Q: What does r2SCAN meta-GGA give for Ti5Re4Rh in P4/mmm?
A: The E_above_hull is 28 meV atom⁻¹, the cohesive energy is 6.46 eV/atom, the electronic density of states at the Fermi level N(EF) is 0.54 per eV per atom, the Sommerfeld parameter γ from the bare DOS at EF is 12.7 mJ/(mol K²), the D_calc is 12.1 g/cc and the formation energy with SOC is -0.544 eV/atom.

Task: estimate the r2SCAN meta-GGA result for tetragonal Co1 In3 Sc4 in P4/mmm.
Answer: E_above_hull 1 meV atom⁻¹, cohesive energy 4.02 eV/atom, electronic density of states at the Fermi level N(EF) 0.39 per eV per atom, Sommerfeld parameter γ from the bare DOS at EF 7.36 mJ/(mol K²) and D_calc 5.84 g/cc

Q: What does r²SCAN+rVV10 give for hexagonal Na1 P1 Rb2 in P6₃/mmc?
A: The molar heat capacity at constant volume at 50 K is 50.0 J/(mol K), the molar heat capacity at constant volume at 100 K is 80.0 J/(mol K), the molar heat capacity at constant volume at 200 K is 94.0 J/(mol K), the molar heat capacity at constant volume at 298 K is 97.2 J/(mol K), the molar heat capacity at constant volume at 600 K is 99.2 J/(mol K) and the molar heat capacity at constant volume at 1000 K is 99.6 J/(mol K).

Q: What does PBEsol, harmonic give for B1 NaF?
A: The edge ratio ν_high/ν_low of the lowest-frequency vibrational band gap calculated with PBEsol (1 if no gap opens) is 1, the zero-point vibrational energy calculated with PBEsol is 40.6 meV atom⁻¹ and the S_vib (298 K, PBEsol) is 52.0 J/(mol K).
In the lab, NaF (Fm-3m) shows a standard entropy of 51.2 J/(mol K) (cubic, 298 K).

Q: What does r²SCAN+rVV10 give for amorphous Al78P12Si10 oxide (remark: a learned potential made the glass)?
A: The phonon contribution to the entropy at 300 K is 1.60 k_B per atom and the ZPVE is 95.9 meV atom⁻¹.

Q: What does PBEsol+DMFT give for NiSi2P3 in Imm2?
A: The electronic heat capacity coefficient is 3.996 mJ/(mol K²).

Q: What does r2SCAN meta-GGA give for monoclinic Co1 P1 Sc1 in P2₁/m?
A: The E_above_hull is 25 meV atom⁻¹, the cohesive energy is 5.17 eV/atom, the electronic density of states at the Fermi level N(EF) is 0.38 per eV per atom, the Sommerfeld parameter γ from the bare DOS at EF is 2.73 mJ/(mol K²) and the D_calc is 5.46 g/cc.

Q: What does r²SCAN+U give for CrVO4-type TiPO₄?
A: The phonon contribution to the entropy (T = 50 K) is 3.0 J/(mol K), the phonon contribution to the entropy (T = 100 K) is 15.6 J/(mol K), the phonon contribution to the entropy (T = 200 K) is 50.4 J/(mol K), the phonon contribution to the entropy (T = 298 K) is 84.0 J/(mol K), the phonon contribution to the entropy (T = 600 K) is 163.8 J/(mol K) and the phonon contribution to the entropy (T = 1000 K) is 232.8 J/(mol K).

Q: What does r²SCAN+rVV10 give for Ba6Sb2I3Cl in C2/m?
A: The E_above_hull is 40 meV atom⁻¹, the cohesive energy is 3.79 eV/atom, the electronic density of states at the Fermi level N(EF) is 0.39 per eV per atom, the Sommerfeld parameter γ from the bare DOS at EF is 11.2 mJ/(mol K²), the D_calc is 4.93 g/cc and the formation energy with SOC is -1.730 eV/atom.

Task: estimate the r²SCAN+rVV10 result for tetragonal Ga2 Ge1 Sb1 in I4̄2d.
Answer: E_above_hull 92 meV atom⁻¹, cohesive energy 3.24 eV/atom, electronic density of states at the Fermi level N(EF) 0.48 per eV per atom, Sommerfeld parameter γ from the bare DOS at EF 4.52 mJ/(mol K²), D_calc 5.45 g/cc and formation energy with SOC -0.014 eV/atom

Task: estimate the r2SCAN meta-GGA result for orthorhombic Bi1 O7 Y3 in Cmcm.
Answer: phonon contribution to the entropy (T = 50 K) 15 J/(mol K), phonon contribution to the entropy (T = 100 K) 59 J/(mol K), phonon contribution to the entropy (T = 200 K) 156 J/(mol K), phonon contribution to the entropy (T = 298 K) 236 J/(mol K), phonon contribution to the entropy (T = 600 K) 407 J/(mol K) and phonon contribution to the entropy (T = 1000 K) 541 J/(mol K)

Task: estimate the r2SCAN meta-GGA result for CaOs4Si2 in Cmmm.
Answer: E_above_hull 0.0 meV atom⁻¹, cohesive energy 6.71 eV/atom, electronic density of states at the Fermi level N(EF) 0.16 per eV per atom, Sommerfeld parameter γ from the bare DOS at EF 2.66 mJ/(mol K²), D_calc 12.81 g/cc and formation energy with SOC -0.431 eV/atom

Q: What does r2SCAN meta-GGA give for tetragonal Au3 Mg1 Zr2 in P4/mmm?
A: The E_above_hull is 59 meV atom⁻¹, the cohesive energy is 4.46 eV/atom, the electronic density of states at the Fermi level N(EF) is 0.55 per eV per atom, the Sommerfeld parameter γ from the bare DOS at EF is 7.74 mJ/(mol K²), the D_calc is 11.61 g/cc and the formation energy with SOC is -0.597 eV/atom.

Task: estimate the r2SCAN meta-GGA result for hexagonal Sn3 Ti5 Zn1 in P6₃/mcm.
Answer: E_above_hull 0.0 meV atom⁻¹, cohesive energy 4.28 eV/atom, electronic density of states at the Fermi level N(EF) 0.61 per eV per atom, Sommerfeld parameter γ from the bare DOS at EF 12.96 mJ/(mol K²), D_calc 6.77 g/cc and formation energy with SOC -0.425 eV/atom

Q: What does PBEsol+DMFT give for monoclinic S8 V5 in C2/m ((100) biaxial strain, ε = +1%)?
A: The electronic heat capacity coefficient is 73.92 mJ/(mol K²).

Q: What does r²SCAN+U give for cubic K₂MnF₆?
A: The phonon contribution to the entropy (T = 50 K) is 33.3 J/(mol K), the phonon contribution to the entropy (T = 100 K) is 90.0 J/(mol K), the phonon contribution to the entropy (T = 200 K) is 184.5 J/(mol K), the phonon contribution to the entropy (T = 298 K) is 253.8 J/(mol K), the phonon contribution to the entropy (T = 600 K) is 396.0 J/(mol K) and the phonon contribution to the entropy (T = 1000 K) is 506.7 J/(mol K).

Q: What does r²SCAN+rVV10 give for orthorhombic Au1 Bi1 Sn2 in Cmcm?
A: The E_above_hull is 74 meV atom⁻¹, the cohesive energy is 3.33 eV/atom, the electronic density of states at the Fermi level N(EF) is 0.36 per eV per atom, the Sommerfeld parameter γ from the bare DOS at EF is 3.36 mJ/(mol K²), the D_calc is 9.70 g/cc and the formation energy with SOC is -0.004 eV/atom.

Task: estimate the r²SCAN+rVV10 result for monoclinic In2 La1 Sn1 Te4 in P2/m.
Answer: E_above_hull 114 meV atom⁻¹, cohesive energy 3.61 eV/atom, electronic density of states at the Fermi level N(EF) 0.51 per eV per atom, Sommerfeld parameter γ from the bare DOS at EF 9.68 mJ/(mol K²), D_calc 6.22 g/cc and formation energy with SOC -0.723 eV/atom

Q: What does r2SCAN meta-GGA give for LiSbF6 in R-3?
A: The phonon contribution to the entropy (T = 50 K) is 17.6 J/(mol K), the phonon contribution to the entropy (T = 100 K) is 55.2 J/(mol K), the phonon contribution to the entropy (T = 200 K) is 128.0 J/(mol K), the phonon contribution to the entropy (T = 298 K) is 187.2 J/(mol K), the phonon contribution to the entropy (T = 600 K) is 310.4 J/(mol K) and the phonon contribution to the entropy (T = 1000 K) is 408.0 J/(mol K).

Task: estimate the PBEsol+DMFT result for monoclinic Co1 Pt1 Si2 in P2₁.
Answer: electronic heat capacity coefficient 4.256 mJ/(mol K²)

Q: What does PBEsol+DMFT give for orthorhombic Fe3 Ga1 N1 in Cmcm?
A: The electronic heat capacity coefficient is 99.30 mJ/(mol K²).

Q: What does r2SCAN meta-GGA give for tetragonal Ga2 N1 Ti6 in P4/mmm?
A: The E_above_hull is 54 meV atom⁻¹, the cohesive energy is 5.04 eV/atom, the electronic density of states at the Fermi level N(EF) is 0.80 per eV per atom, the Sommerfeld parameter γ from the bare DOS at EF is 17.01 mJ/(mol K²) and the D_calc is 5.48 g/cc.

Task: estimate the r²SCAN+rVV10 result for glassy Zr₀.₄₅Sc₀.₂₉Ta₀.₁₉Mg₀.₀₇O₁.₈₈ (remark: a learned potential made the glass).
Answer: phonon contribution to the entropy at 300 K 2.23 k_B per atom and ZPVE 69.7 meV atom⁻¹

Q: What does PBEsol+DMFT give for a (1 0 0)-oriented monoclinic Fe1 Se2 Tl1 surface in C2/m (10.3-Å-thick slab) (remark: not the ground state)?
A: The electronic heat capacity coefficient is 10.676 mJ/(mol K²).

Task: estimate the r²SCAN, quasi-harmonic to first order, at constant pressure, with the electrons' part, if any result for hexagonal ErGaO₃.
Answer: Cp(300 K) from r2SCAN 98.5 J/(mol K)

Q: What does r2SCAN meta-GGA give for monoclinic La2 Mo1 O8 Si1 in P2₁/c?
A: The molar heat capacity at constant volume at 50 K is 44 J/(mol K), the molar heat capacity at constant volume at 100 K is 104 J/(mol K), the molar heat capacity at constant volume at 200 K is 179 J/(mol K), the molar heat capacity at constant volume at 298 K is 220 J/(mol K), the molar heat capacity at constant volume at 600 K is 271 J/(mol K) and the molar heat capacity at constant volume at 1000 K is 288 J/(mol K).

Task: estimate the r2SCAN meta-GGA result for simple cubic As.
Answer: E_above_hull 166 meV atom⁻¹, cohesive energy 2.71 eV/atom, electronic density of states at the Fermi level N(EF) 0.39 per eV per atom, Sommerfeld parameter γ from the bare DOS at EF 0.93 mJ/(mol K²) and D_calc 6.28 g/cc
Measurements on As (R-3m) find a cohesive energy of 302.5 kJ/mol (enthalpy of atomisation) and a Sommerfeld coefficient of 0.192 mJ/(mol K²). Measurements on As (grey metallic (rhombohedral), R-3m) find a density of 5.72 g/cm³.

Q: What does r2SCAN meta-GGA give for YInGaSn in Pmmm?
A: The E_above_hull is 59 meV atom⁻¹, the cohesive energy is 3.64 eV/atom, the electronic density of states at the Fermi level N(EF) is 0.38 per eV per atom, the Sommerfeld parameter γ from the bare DOS at EF is 3.60 mJ/(mol K²), the D_calc is 6.99 g/cc and the formation energy with SOC is -0.489 eV/atom.

Task: estimate the a learned potential, harmonic, on a structure that the potential relaxed and DFT didn't result for rhombohedral Mn3 O6 W1 in R3̄.
Answer: MLIP ratio of the top to the bottom of the first phonon gap (1 if gapless) 1.1, zero-point energy from a machine-learned potential 60.4 meV atom⁻¹ and vibrational entropy at 298 K by a learned potential 218 J/(mol K)

Task: estimate the r2SCAN meta-GGA result for rhombohedral Al1 Fe8 Nb3 in R3m.
Answer: E_above_hull 29 meV atom⁻¹, cohesive energy 5.10 eV/atom, electronic density of states at the Fermi level N(EF) 0.74 per eV per atom, Sommerfeld parameter γ from the bare DOS at EF 20.9 mJ/(mol K²) and D_calc 7.82 g/cc

Q: What does r2SCAN meta-GGA give for cubic Ba₂PdCmO₆ in Fm3̄m?
A: The E_above_hull is 9 meV atom⁻¹, the cohesive energy is 5.25 eV/atom, the electronic density of states at the Fermi level N(EF) is 0.27 per eV per atom, the Sommerfeld parameter γ from the bare DOS at EF is 0.77 ×10⁻⁴ k_B/K per atom, the D_calc is 8.17 g/cc and the net magnetic moment is 6 μB per formula unit.

Q: What does PET-OMAD-S (machine-learned potential) give for Heusler YCu₂In?
A: The lowest q = 0 optical phonon frequency ν_opt (minus sign if imaginary) is 107.8 1/cm, the αV/3 (300 K) is 17.39 ppm/K, the mode-averaged Grüneisen parameter at T = 300 K is 2.054, the Cp(300 K) is 99.68 J/(mol K) and the absolute entropy at 298.15 K is 161.00 J/(mol K).